DFT results

Calculations on In1 Mg1 Pd6 [No. 123] with vdW-DF2 yield a unit cell volume of 140.9 Å³ and a number of formula units Z of 1.

With rigid-ion Morse (force field), we obtain for zinc silicate [No. 121] a unit cell volume of 172.6 Å³, a number of atoms in the cell of 14 and a volume per atom of 12.33 Å³.

With r²SCAN+D3(BJ), we obtain for Lu4Sc2IrO12 [P1] a conventional cell volume (Z = 1) of 231.1 Å³.

With r²SCAN+rVV10, we obtain for Cs1 F3 Pd1 [No. 140] a unit cell volume of 340.8 Å³ and a number of atoms in the cell of 20.

With DFT-r2SCAN, we obtain for Ba2Pt6BAs [R-3m] a cell volume (hexagonal axes) of 588.0 Å³, a number of atoms in the cell of 30 and a volume per atom of 19.60 Å³.

With r²SCAN+rVV10, we obtain for H1 P1 Sr2 [No. 166] a unit cell volume (hexagonal axes, Z = 3) of 312.1 Å³ and a volume per atom of 26.01 Å³.

Calculations on PtIrGeSi [Pm] with DFT-r2SCAN yield a volume of the unit cell of 122.4 Å³ and a number of atoms in the cell of 8.

With DFT-r2SCAN, we obtain for Ge1 Ir3 La4 [No. 25] a unit cell volume of 198.2 Å³ and a number of formula units Z of 1.

With PET-MAD-S 1.6 (machine-learned potential), we obtain for K2RbBiF6 [Fm-3m] a volume of the unit cell (40 atoms) of 909.2 Å³.

Calculations on S1 Se3 W2 [No. 25] with rVV10 yield a unit-cell volume of 248.3 Å³, a number of atoms in the cell of 12 and a volume per atom of 20.70 Å³.

Calculations on Ba1 Pd2 Si1 [No. 166] with BEEF-vdW yield a unit cell volume (hexagonal axes) of 279.3 Å³ and a number of formula units Z of 3.

With MACE-MPA-0+D3(BJ) (machine-learned potential), we obtain for Cs1 H2 Pt1 Rb1 [No. 160] a cell volume V (hexagonal axes) of 435.1 Å³, a number of atoms in the cell of 15 and a volume per atom of 29.01 Å³.

With DFT-HSE06, we obtain for Nb1 Pt2 Ta1 [No. 12] a unit-cell volume (16 atoms) of 257.0 Å³.

Calculations on Cu1 O3 Ru1 [No. 204] with DFT-r2SCAN yield a conventional cell volume (Z = 8) of 400.8 Å³.

Calculations on Cd1 Hg4 S3 Te2 [No. 44] with mBEEF yield a unit cell volume of 591.1 Å³ and a number of formula units Z of 2.

Calculations on Li5Al2CrNb2O10 [R-3m] with DFT-r2SCAN yield a volume of the unit cell (hexagonal axes) of 525.6 Å³ and a number of formula units Z of 3.